Computed values

Task: estimate the r2SCAN+DMFT at 600 K result for GeV2O6 (P4_2/mnm) (double counting: following, bands: r2scan, kelvin: 600).
Answer: proportion of states on the magnetic ions at that gap's poorer edge 88 %